Simulation summary

Compound & Space group & Method & Shortest Zn–X distance (X any atom) [Å] \\
\hline
MgZnO2 & C2/m & PBEsol & 2.123 \\